Zn4BeS5 (I-4) by r2SCAN -> total magnetic moment per formula unit 0.00 Bohr magnetons
cubic Zn<sub>3</sub>N<sub>2</sub> (Pn-3m) by HSE06 -> net magnetic moment 0.00 μB per formula unit
monoclinic SnV<sub>2</sub>Br<sub>6</sub> (P2/m) by r2SCAN -> net moment 0.00 μB/formula unit
monoclinic NaPd(SO<sub>4</sub>)<sub>2</sub> (C2/m) by r2SCAN -> magnetic moment per formula unit 0.00 μB